DFT results

compound, symmetry, case, method, theoretical electronic band gap [eV]
BaGeN2, Pbca, -, HSE06 hybrid DFT, 3.8
anti-Ruddlesden-Popper Sr4Sb2O, I4/mmm, -, PBEsol+SOC, 0.7
SrHgF4, "P4/mmm, no. 123", "SL with (m, n) = (1, 1)", DFT (PBEsol), 2.4
Na7Be8MnSiO4(AsO4)7, "I-4, no. 82", -, HSE06 hybrid DFT, 5.3
KAgPuS3, P21/m, -, r2SCAN+rVV10, 0.3
CeAg2Br8, "C2/m, no. 12", -, HSE06 hybrid DFT, 2.0
Sc3Te2Se, C2/m, -, HSE06 hybrid DFT, 0.0
AgHgS, "C2/m, no. 12", -, HSE06 hybrid DFT, 1.7
α-MnC2O4·2H2O, -, -, HSE06 hybrid DFT, 3.8
Sb2Ga3As5, "Imm2, no. 44", -, HSE06 hybrid DFT, 1.1
Cu3Se2, "R32, no. 155", -, HSE06 hybrid DFT, 0.0
Y2Ru2CP2, "C2/m, no. 12", -, HSE06 hybrid DFT, 0.0
Mo2Si, P4/nmm, -, r2SCAN+SOC, 0.0
Cs2SrI2Cl2, "I4/mmm, no. 139", -, HSE06 hybrid DFT, 5.3
TlSe-type InGaSe2, -, +2.4% [110] uniaxial strain, DFT (PBEsol), 0.0
LaYCu2Ga2, P-3m1, -, r2SCAN meta-GGA, 0.0